## AuRu/HfO2 interface
r²SCAN results
remark: a learned potential made the glass; this method failed a lab check: effective work function on HfO₂
effective work function: 4.76 eV

## largely disordered HfTl/ZrO2 interface, with 4.5 O/nm² at the interface
r²SCAN results
remark: a learned potential made the glass; this method failed its lab check
effective work function: 3.596 eV

## crystalline Mo3Sc/Al2O3 interface, with 4.5 O/nm² at the interface
r²SCAN results
remark: a learned potential made the glass; this method failed its lab check
effective work function: 3.813 eV

## crystalline HfNb on amorphous HfO2 with 4.5 O/nm² between them
r²SCAN results
remark: a learned potential made the glass; this method failed its lab check
effective work function: 3.580 eV